Calculated properties

compound; space group; case; functional; result; experimental value
zinc blende CuBr; -; -; OFR2; "isotropic shear modulus 11.2 GPa; isotropic Young's modulus 31.5 GPa; isotropic Poisson's ratio 0.408; elastic constant C11 65.2 GPa; elastic constant C12 52.8 GPa; elastic constant C13 52.8 GPa"; C11 43.5 GPa, C12 34.9 GPa
monoclinic Y3GdS6; P21/m, No. 11; -; DFT (r2SCAN); mean electron effective mass 0.80 electron masses; -
Sr5Rh14B10; Fmmm; (115) surface, ending in Sr over 3 B; DFT (r2SCAN); tensile surface stress averaged over directions 1.4 N/m; -
orthorhombic Ir2Ni; Immm, No. 71; neutral Ir monovacancy, Ir-rich; DFT (r2SCAN); formation energy 1.8 eV; -
hexagonal FeRe4Hf9; P63/mmc, No. 194; -; DFT (r2SCAN); volume 19 Å³ per atom; -
Rh4Ir5Pt; C2/m; -; DFT (r2SCAN); "states at the Fermi level per eV per atom of its element (Rh 4d) 1.13; states at the Fermi level per eV per atom of its element (Ir 5d) 0.92; states at the Fermi level per eV per atom of its element (Pt 5d) 0.80"; -
tetragonal Pd2BaP4(110) surface; I4/mmm, No. 139; top layer Ba, then 2 P and, on the other side, top layer 2 P, then 2 Pd; DFT (r2SCAN); "mean surface energy 0.72 J/m²; mean tensile surface stress averaged over directions -0.5 N/m"; -
trigonal Mo2FeCsO8; P-3, No. 147; -; r2SCAN+U; "mean Bader basin volume (Cs) 35.5 Å³; mean Bader basin volume (Fe) 7.4 Å³; mean Bader basin volume (Mo) 11.5 Å³; mean Bader basin volume (O) 17.9 Å³"; -